r2SCAN+rVV10 gives Y8SbP3Te4 (R-3m) an absorption cross section per unit volume of a small sphere in water from 400 to 700 nm of 11 μm²/μm³ and an absorption cross section per unit volume of a small sphere in water from 700 to 1350 nm of 14 μm²/μm³.
r²SCAN gives CaAu2Al (Pnma) an absorption cross section per unit volume of a small sphere in water from 400 to 700 nm of 20 μm²/μm³ and an absorption cross section per unit volume of a small sphere in water from 700 to 1350 nm of 4.5 μm²/μm³.
r²SCAN gives CuGe<sub>3</sub>Y<sub>2</sub> (Pmm2) an absorption cross section per unit volume of a small sphere in water from 400 to 700 nm of 15 μm²/μm³ and an absorption cross section per unit volume of a small sphere in water from 700 to 1350 nm of 5.0 μm²/μm³.
r²SCAN predicts that Ge<sub>3</sub>Ru<sub>2</sub>Tm<sub>3</sub> (Cmcm) has an absorption cross section per unit volume of a small sphere in water from 400 to 700 nm of 14 μm²/μm³ and an absorption cross section per unit volume of a small sphere in water from 700 to 1350 nm of 5.2 μm²/μm³.
r²SCAN predicts that CuGa<sub>5</sub>Y (P4/mmm) has an absorption cross section per unit volume of a small sphere in water from 400 to 700 nm of 11 μm²/μm³ and an absorption cross section per unit volume of a small sphere in water from 700 to 1350 nm of 3.4 μm²/μm³.
r²SCAN gives Ta₄GaGe (No. 124) an absorption cross section per unit volume of a small sphere in water from 400 to 700 nm of 11 μm²/μm³ and an absorption cross section per unit volume of a small sphere in water from 700 to 1350 nm of 5.2 μm²/μm³.
r²SCAN predicts that BaNi2Ga3 (Cmcm) has an absorption cross section per unit volume of a small sphere in water from 400 to 700 nm of 16 μm²/μm³ and an absorption cross section per unit volume of a small sphere in water from 700 to 1350 nm of 6.5 μm²/μm³.
r2SCAN+rVV10 gives As<sub>3</sub>K<sub>3</sub>Sn (Cm) an absorption cross section per unit volume of a small sphere in water from 400 to 700 nm of 6.9 μm²/μm³ and an absorption cross section per unit volume of a small sphere in water from 700 to 1350 nm of 1.6 μm²/μm³.